DFT results

crystal  symmetry  system  functional  density-of-states mass of the holes in HSE06 [mₑ]
ZnBe3Se3S  Pmn21  carriers: holes  HSE06 with spin-orbit coupling where it matters, at 300 K  0.62
indium monosulfide  R3m  -  HSE06 with spin-orbit coupling where it matters, at 300 K  1.17